Formula  Space group  Functional  Result
Ag2FeInO4  P-3m1, No. 164  r2SCAN+U  O c-axis RMS displacement at 298 K 0.078 Å; u_rms,⊥c(O, 298 K) 0.084 Å
MgCo2S4 (magnesium cobalt sulfide)  Fd-3m, No. 227  HSE06  calculated E_g (direct) 2.63 eV